Computed values

Formula, Space group, System, Functional, Remark, Result
Cs₂ZnGe₃S₈, "P2₁/c, no. 14", -, r2SCAN+rVV10, it relaxed far from the starting structure, ΔEf -0.86 eV atom⁻¹
SrTmNpO₆, "P3̄1c, no. 163", -, r2SCAN meta-GGA, -, VB1–VB2 splitting 0.00 eV
PtCrTe₄, "P2/m, no. 10", -, r2SCAN+rVV10, -, Drude plasma energy ħΩ_p 3.23 eV; square root of the mean-square Fermi velocity 5.70 ×10⁵ m/s; λ × ρ0 28.8 ×10⁻¹⁶ Ω m²; smallest principal plasma frequency 2.48 eV; max. plasma freq. 3.85 eV; ρ × λ (best axis) 20.8 ×10⁻¹⁶ Ω m²
Mn₃Pd₁₂Au, "P4/mmm, no. 123", -, r2SCAN meta-GGA, -, density of states at the Fermi energy 0.87 per eV per atom
AcCuSbH, "P3m1, no. 156", -, r2SCAN shifted to the HSE06 gap, -, n(0) 3.65; clamped-ion dielectric permittivity ε(∞) 13.3; refractive index at a wavelength of 589 nm 5.79; optical anisotropy Δn in the long-wavelength limit 0.079; birefringence at 589 nm 0.923; threshold energy for direct absorption of 1 per micrometer 1.71 eV
CuMnVO₄, "Cmcm, no. 63", -, r2SCAN+U+rVV10, -, calculated smallest valence-to-conduction band separation at the same k-point 1.96 eV
BaFeCl₄, "I4₁22, no. 98", -, r2SCAN+U+rVV10, -, electron effective mass mn* (density of states) 12 m₀; effective density of states for electrons at T = 300 K 1.1e+21 cm^-3; energy separation to the next conduction band of the same spin 0.26 eV; hole effective mass mp* 28 m₀; density-of-states mass md* for holes 15 m₀; effective DOS Nv (T = 300 K) 1.4e+21 cm^-3
Na₆CoSe₄, "P6₃mc, no. 186", -, r2SCAN meta-GGA, -, zz component of the Co electric-field-gradient tensor in its principal axis system -0.24 ×10²¹ V/m²; Co-site field-gradient asymmetry parameter 0.00; absolute value of the nuclear quadrupole coupling constant of cobalt 2.41 MHz; highest Co NQR frequency 0.517 MHz
Sr₂MgRh₄Sn₃, "P4̄m2, no. 115", -, r2SCAN meta-GGA, -, absolute value of the nuclear quadrupole coupling constant of magnesium 3.22 MHz; highest Mg NQR frequency 0.967 MHz
PbMgCoF6, P-31c, -, HSE06 hybrid DFT, -, max. abs. magnetic moment per Co atom (within atomic spheres) 2.66 Bohr magnetons
Y₃Mg₃PtAl₂, "P6̄2m, no. 189", -, r2SCAN meta-GGA, -, maximum ρλ over the transport axes 30.1 ×10⁻¹⁶ Ω m²
Rb₄MoS₄, "P4̄3m, no. 215", sheared by +2.4% between the [110] and [001] axes, DFT (PBEsol), -, net magnetization 0.22 μB/atom